## Pd2Pt2Zn (No. 71)
DFT-r2SCAN results
bare Drude plasma energy: 4.87 eV
minimum unscreened ħω_p over polarizations: 2.89 eV
energy of the lowest plasmon mode: 22.12 eV
−ε1/ε2 at 633 nm: 0.61
solar-weighted absorptance of an optically thick sample: 30 %
visible light transmittance of a 10 nm film: 20 %